First-principles data

formula & space group & method & remark & net moment [μB/formula unit] \\
\hline
FeCsO$_2$ & P2$_1$2$_1$2$_1$, orthorhombic & HSE06 & - & 0.00 \\
Li2Mn3O7 & P-1 & r²SCAN+U & the magnetic order is undecided & 9.0 \\
GaAl$_5$Mn$_2$ & Cmmm, orthorhombic & BLYP & another spin order may be lower & 3.60 \\
VMg$_4$O$_5$ & I4/mmm, tetragonal & r²SCAN+U & - & 0.00 \\
Ni$_{20}$Mg$_2$B$_7$ & Fm$\bar{3}$m, cubic & PBEsol & - & 0.00 \\
Cu$_2$Rh$_5$Fe & I4/mmm, tetragonal & r2SCAN & - & 0.00 \\
In$_2$Fe & Fddd, orthorhombic & r2SCAN & not the ground state & 2.28 \\
B3O4F & Fdd2 & r2SCAN & - & 0.00 \\
WAl$_2$O$_6$ & P4$_2$/mnm, tetragonal & r2SCAN & - & 0.00 \\
Li2MgMn3GeAs2 & P4/nmm & r2SCAN & - & 0.00 \\
SnGa$_2$ZnP$_4$ & I$\bar{4}$, tetragonal & r2SCAN & - & 0.00 \\
Cu12Sb4S13 & I-43m & HSEsol & - & 2.00 \\
Bi$_{2}$FeAlO$_{6}$ & Fm$\bar{3}$m, #225 & PBE & doubtful; another spin order may be lower & 1.00 \\
IrSr$_2$Li$_3$O$_6$ & P$\bar{1}$, triclinic & r2SCAN & - & 0.00 \\
CuCa$_2$O$_3$ & Immm, orthorhombic & r²SCAN+U & in its own antiferromagnetic order & 0.00 \\
CrLi$_2$Cl$_4$ & C2/m, monoclinic & r²SCAN+U & - & 0.00 \\
ZnRh$_2$Ni$_2$ & C2/m, monoclinic & r2SCAN & - & 2.43 \\
MnPt5 & Cmmm & r2SCAN & - & 5.12 \\
VY$_2$O$_5$ & C2/c, monoclinic & r²SCAN+U & - & 1.00 \\
SnGa$_2$Cl$_8$ & C2/m, monoclinic & optB86b-vdW & - & 0.00 \\
Cs$_6$O$_4$N$_{10}$ & R$\bar{3}$c, rhombohedral & r²SCAN+rVV10 & - & 0.00 \\
ReInSr$_2$O$_6$ & P2$_1$/c, monoclinic & r2SCAN & - & 2.0 \\
Pd$_3$AgO$_6$ & Cmmm, orthorhombic & r2SCAN & - & 0.82 \\
BeSb$_2$ & P4$_2$/ncm, tetragonal & r²SCAN+rVV10 & - & 0.00 \\
Mn$_2$SiMoC$_4$ & P3m1, trigonal & r2SCAN & another spin order may be lower & 6.23 \\
FeCuSe$_2$ & P3m1, trigonal & PBE & another spin order may be lower & 3.71 \\
In$_5$Sc$_3$ & Cmmm, orthorhombic & r2SCAN & - & 0.00 \\
Mn6Pt5Cu & Pmmm & SCAN & another spin order may be lower & 26.93 \\
BiSb$_3$As$_6$ & R3m, rhombohedral & HSE06+D3 & - & 0.00 \\
Zr$_8$O$_2$N$_3$ & R$\bar{3}$m, rhombohedral & r2SCAN & - & 0.00 \\
PtYGe & Pnma, orthorhombic & r2SCAN & - & 0.00 \\
MnZrSr$_2$O$_6$ & P4/mmm, tetragonal & LDA & another spin order may be lower & 3.0 \\